Simulation summary

Crystal & Space group & Method & Result \\
\hline
molybdenum hafnium sulfide Mo$_{3}$HfS$_{8}$ & P$\bar{6}$m2 & DFT-LDA & unit cell volume (Z = 1) 212.1 Å³; volume per atom 17.67 Å³ \\
CuInSTe & I2$_{1}$2$_{1}$2$_{1}$ & r2SCAN meta-GGA & cell volume V (Z = 4) 408.5 Å³; volume per atom 25.53 Å³ \\
Mg-Ni-Zn compound MgNi$_{4}$Zn$_{3}$ & P4/mmm & DFT (PBEsol) & conventional cell volume (8 atoms) 95.17 Å³; volume per atom 11.90 Å³ \\
BiSbSc$_{2}$Te$_{6}$ & Cm & r2SCAN+D3(BJ) & unit cell volume 645.2 Å³; number of atoms in the cell 20 \\
sodium cadmium antimonide NaCdSb & Pbca & r2SCAN meta-GGA & conventional cell volume 640.3 Å³; number of atoms in the cell 24 \\
calcium strontium titanium oxide CaSrTi$_{2}$O$_{6}$ & Pmm2 & PET-OMat-S (machine-learned potential) & cell volume V (10 atoms) 123.3 Å³ \\
beta-cristobalite-type GeO2 & I-42d & PET-OMat-S (machine-learned potential) & conventional cell volume 200.7 Å³; number of formula units Z 4 \\
Na-In-Sn compound Na$_{2}$InSn & P6$_{3}$/mmc & DFT (PBE) & unit cell volume 238.4 Å³; number of formula units Z 2 \\
SiBr3 & C2/m & DFT-LDA & unit cell volume 489.1 Å³; number of atoms in the cell 16 \\
lithium neodymium selenide LiNd$_{4}$Se$_{5}$ & I4/m & r2SCAN meta-GGA & cell volume 518.2 Å³; number of formula units Z 2 \\
scandium indium aluminum nitride Sc$_{4}$InAl$_{2}$N$_{7}$ & R$\bar{3}$m & SevenNet-0+D3(BJ) (machine-learned potential) & volume of the unit cell (hexagonal axes, Z = 3) 440.6 Å³ \\
LiAuSe & Cmcm & DFT (PBEsol) & volume of the conventional unit cell 289.5 Å³; number of formula units Z 4; volume per atom 24.13 Å³ \\